First-principles data

formula & space group & theory & result \\
\hline
LiLa2VO6 & P-1 & r2SCAN meta-GGA & electron DOS mass m_de 15 m₀; CB effective density of states at 300 K 1.4e+21 cm⁻³; energy separation to the next conduction band 0.01 eV; m_h* 3.0 m₀; m_dh* 5.8 m₀; valence band effective density of states N_v at 300 K 3.5e+20 cm⁻³ \\
TlPdI2Br6 & P1 & r2SCAN+rVV10 & electron DOS mass m_de 3.8 m₀; CB effective density of states at 300 K 1.9e+20 cm⁻³; ΔE to next CB (same spin) 0.11 eV; m_h* 1.3 m₀; m_dh* 1.7 m₀; valence band effective density of states N_v at 300 K 5.6e+19 cm⁻³ \\
Mg14NiFeO16 & P4/mmm & r2SCAN+U & electron DOS mass m_de 14 m₀; CB effective density of states at 300 K 1.4e+21 cm⁻³; ΔE to next CB (same spin) 0.02 eV; m_dh* 22 m₀; valence band effective density of states N_v at 300 K 2.7e+21 cm⁻³; spacing between the uppermost valence band and the next one of like spin 0.90 eV \\
Na2CaGeCl6 & R3 & r2SCAN+rVV10 & electron DOS mass m_de 9.4 m₀; CB effective density of states at 300 K 7.3e+20 cm⁻³; energy separation to the next conduction band 0.02 eV; m_h* 4.9 m₀; m_dh* 4.5 m₀; valence band effective density of states N_v at 300 K 2.4e+20 cm⁻³ \\